## monoclinic Ca2InVO6 (P21/c)
DFT (r2SCAN) results
EFG V_zz (Ca): -2.29 ×10²¹ V/m²
η_Q(Ca): 0.19
magnitude of e²qQ/h at the Ca site: 2.26 MHz
Ca NQR frequency ν_NQR (highest line): 0.482 MHz
EFG V_zz (In): -2.00 ×10²¹ V/m²
η_Q(In): 0.39

## Y2MgGeC (P4/mmm)
DFT (r2SCAN) results
EFG V_zz (Ge): -3.39 ×10²¹ V/m²
η_Q(Ge): 0.00
magnitude of e²qQ/h at the Ge site: 16.1 MHz
Ge NQR frequency ν_NQR (highest line): 2.68 MHz
EFG V_zz (C): 1.61 ×10²¹ V/m²
η_Q(C): 0.00

## tetragonal Ti2Pd3Ag (P4mm)
DFT (r2SCAN) results
EFG V_zz (Ag): -5.25 ×10²¹ V/m²
η_Q(Ag): 0.00

## orthorhombic MgIrAuZn (Pmmm)
DFT (r2SCAN) results
EFG V_zz (Mg): 1.50 ×10²¹ V/m²
η_Q(Mg): 0.13
magnitude of e²qQ/h at the Mg site: 7.20 MHz
Mg NQR frequency ν_NQR (highest line): 2.15 MHz
EFG V_zz (Zn): 4.63 ×10²¹ V/m²
η_Q(Zn): 0.37

## tetragonal VMn3Co4 (I4/mmm)
DFT (r2SCAN) results
EFG V_zz (V): 0.74 ×10²¹ V/m²
η_Q(V): 0.00
magnitude of e²qQ/h at the V site: 0.929 MHz
V NQR frequency ν_NQR (highest line): 0.199 MHz
EFG V_zz (Co): 2.16 ×10²¹ V/m²
η_Q(Co): 0.59

## monoclinic TlSr(CO3)2 (C2/c)
DFT (r2SCAN) results
EFG V_zz (C): 2.84 ×10²¹ V/m²
η_Q(C): 0.28

## rhombohedral TlPbBr3 (R3c)
r2SCAN+rVV10 results
EFG V_zz (Tl): 4.26 ×10²¹ V/m²
η_Q(Tl): 0.00
EFG V_zz (Pb): 2.67 ×10²¹ V/m²
η_Q(Pb): 0.00
EFG V_zz (Br): 14.8 ×10²¹ V/m²
η_Q(Br): 0.18

## CrBe2 (P63/mmc)
DFT (r2SCAN) results
EFG V_zz (Cr): -0.40 ×10²¹ V/m²
η_Q(Cr): 0.00
magnitude of e²qQ/h at the Cr site: 1.44 MHz
Cr NQR frequency ν_NQR (highest line): 0.720 MHz